Calculated properties

With r2SCAN meta-GGA, we obtain for RbIO3 in R3m (in the CsIO3 lattice) a lowest Γ-point phonon frequency excluding acoustic modes (imaginary reported as negative) of 52.59 cm⁻¹, a ⟨ε∞⟩ of 2.963, an isotropically averaged refractive index n(λ → ∞) of 1.721 and an optical birefringence (extraordinary minus ordinary) of -0.121.

With r2SCAN meta-GGA, we obtain for Ca6MgNi in R-3m a cell volume per atom of 36.8 Å³ per atom.

Calculations on Cd2CuInS4 in I-42m (in the Mg2CuInS4 lattice) with HLE16 yield a computed energy gap of 1.79 eV.

With r2SCAN+rVV10, we obtain for KNdCdCl6 in P-31c a ΔHf of -2.17 eV per atom.

Calculations on YBO3 in Cmcm (calculated at 300 K) with r2SCAN meta-GGA yield a lattice thermal conductivity along the a axis within a single 100 nm grain of 3.9 W/m·K, an intragrain lattice thermal conductivity along b for a grain size of 100 nm of 4.3 W/m·K and a grain-interior phonon thermal conductivity parallel to c at 100 nm grain size of 6.1 W/m·K.

With r2SCAN meta-GGA, we obtain for Ba5Mg2 in Ibam a d ln M/d ln V of 0.47.

Calculations on Ba(SH)2 in P-3m1 with r2SCAN+rVV10 yield a me* of 0.66 m_0.

With DFT-LDA, we obtain for the (010) face of MgVO3 in Cmcm (d_slab = 15.2 Å) a VBM depth below vacuum of 4.51 eV.